DFT results

AgPAsN (C2); DFT (PBEsol); volume of the conventional unit cell: 261.0 Å³; number of formula units Z: 4; volume per atom: 16.31 Å³
GaB<sub>5</sub>P<sub>6</sub> (P31m); DFT (PBEsol); unit cell volume: 152.9 Å³; number of formula units Z: 1
MgInAlTe4 (I-4); PET-MAD-S 1.6 (machine-learned potential); cell volume: 485.5 Å³; number of atoms in the cell: 14; volume per atom: 34.68 Å³
Na<sub>2</sub>PtAs<sub>2</sub> (Cmcm); r2SCAN+rVV10; unit cell volume: 429.6 Å³; number of formula units Z: 4; volume per atom: 21.48 Å³